Computed values

hexagonal Co2PGe (P-6m2, hexagonal) by DFT-LDA -> unit cell volume 48.17 Å³, number of atoms in the cell 4, volume per atom 12.04 Å³